{"formula": "Sn₂Mg₂P₃Sb", "sg": "C2", "xc": "SevenNet-0 (machine-learned potential)", "volume of the unit cell (16 atoms) [Å³]": 440.7}